Simulation summary

Calculations on Y6Bi3SbAs2 in C2/m with r²SCAN+rVV10 yield an elastic constant C11 of 154 GPa, an elastic constant C12 of 23.6 GPa, an elastic constant C13 of 26.9 GPa, an elastic constant C22 of 120 GPa, an elastic constant C23 of 59.6 GPa and an elastic constant C33 of 119 GPa. With r²SCAN, we obtain for CaMg2Al in Cmcm an elastic constant C44 of 21.1 GPa, an elastic constant C55 of 45.7 GPa and an elastic constant C66 of 28.9 GPa. With r²SCAN, we obtain for Y2Ir4Ga3Sn in P-4m2 an elastic constant C11 of 194 GPa, an elastic constant C12 of 113 GPa, an elastic constant C13 of 132 GPa, an elastic constant C33 of 202 GPa, an elastic constant C44 of 19.8 GPa and an elastic constant C66 of 50.2 GPa. With r²SCAN+rVV10, we obtain for NH4TlCl4 in I41/a an elastic constant C16 of -3.6 GPa.